Q: What does GGA-PBEsol give for ordered Ta0.5Nb0.5N [No. 150]?
A: The unit-cell volume is 134.8 Å³, the number of atoms in the cell is 12 and the volume per atom is 11.24 Å³.

Task: estimate the LAK result for C15 Fe2Y [No. 227].
Answer: unit cell volume 440.2 Å³, number of atoms in the cell 24 and volume per atom 18.34 Å³

Q: What does PET-MAD-S 1.6 (machine-learned potential) give for GaIn3P2Sb2 [No. 35]?
A: The volume of the conventional unit cell is 457.1 Å³, the number of formula units Z is 2 and the volume per atom is 28.57 Å³.

Task: estimate the r²SCAN result for CNTh2 [No. 123].
Answer: cell volume V 73.56 Å³, number of atoms in the cell 4 and volume per atom 18.39 Å³

Q: What does vdW-DF-cx give for La6Tl3In [Pmm2]?
A: The unit cell volume (10 atoms) is 318.0 Å³.

Q: What does GGA-PBE give for TbFe4Al8 [I4/mmm]?
A: The cell volume (Z = 2) is 380.6 Å³.

Task: estimate the GGA-PBEsol result for Co6NbNi3Ti2 [No. 160].
Answer: unit cell volume (hexagonal axes) 406.5 Å³ and number of formula units Z 3

Task: estimate the r2SCAN+rVV10 result for Cs3Ho3PuS8 [No. 166].
Answer: volume of the conventional unit cell (hexagonal axes) 1350 Å³ and number of formula units Z 3

Q: What does r²SCAN give for Mg2Mn3O7 [No. 2]?
A: The unit cell volume (24 atoms) is 253.2 Å³.

Task: estimate the GGA-PBEsol result for NiAs-type BiPt [No. 194].
Answer: volume of the conventional unit cell 90.44 Å³ and number of atoms in the cell 4

Task: estimate the PET-MAD-S 1.6 (machine-learned potential) result for LaNi2OP [No. 63].
Answer: volume of the unit cell 272.6 Å³, number of formula units Z 4 and volume per atom 13.63 Å³

Task: estimate the LDA result for GeSbScSe [No. 156].
Answer: cell volume (Z = 1) 112.9 Å³

Task: estimate the GGA-PBEsol result for NbSn2 [No. 70].
Answer: cell volume (Z = 16) 1051 Å³

Q: What does r²SCAN give for Ba2Sc2O2Te3 [C2/m]?
A: The unit cell volume (18 atoms) is 486.1 Å³.

Task: estimate the r2SCAN+U result for CrFe2GaO6 [No. 33].
Answer: volume of the conventional unit cell (40 atoms) 418.0 Å³

Task: estimate the SevenNet-0 (machine-learned potential) result for CrN2Ta2W [No. 11].
Answer: unit cell volume (12 atoms) 142.8 Å³

Q: What does r2SCAN+rVV10 give for Ca2LaNaSe4 [No. 10]?
A: The volume of the unit cell is 213.9 Å³ and the number of atoms in the cell is 8.

Q: What does r²SCAN give for Li3N2Y [No. 164]?
A: The volume of the unit cell (6 atoms) is 59.10 Å³ and the volume per atom is 9.850 Å³.

Task: estimate the LDA result for C15 Cu2Mg.
Answer: unit cell volume 322.0 Å³, number of formula units Z 8 and volume per atom 13.42 Å³

Q: What does r²SCAN give for CrMgN8Sc3Zr3 [No. 166]?
A: The unit cell volume (hexagonal axes, Z = 3) is 541.0 Å³.

Q: What does r²SCAN give for CaMg5Zn2 [Immm]?
A: The volume of the unit cell (Z = 2) is 357.4 Å³ and the volume per atom is 22.34 Å³.

Task: estimate the SevenNet-l3i5 (machine-learned potential) result for wurtzite GaN [No. 186].
Answer: cell volume 46.91 Å³ and number of atoms in the cell 4

Q: What does r²SCAN give for GaTa [No. 62]?
A: The unit-cell volume (8 atoms) is 129.9 Å³ and the volume per atom is 16.24 Å³.

Task: estimate the MACE-MPA-0 (machine-learned potential) result for HfZrTa2Ge2 [I4mm].
Answer: unit cell volume 223.4 Å³ and number of formula units Z 2